Computed values

Task: estimate the r²SCAN, averaged at 300 K, over all directions result for DyAgTe2 (P-421m).
Answer: ⟨mh*⟩ 0.47 m₀

Task: estimate the r²SCAN, averaged at 300 K, over all directions result for Ag2ZnGeS4 (I-42m).
Answer: ⟨mh*⟩ 1.03 m₀

Q: What does r²SCAN, averaged at 300 K, over all directions give for KTbS2 (R-3m)?
A: The ⟨mh*⟩ is 0.85 m₀.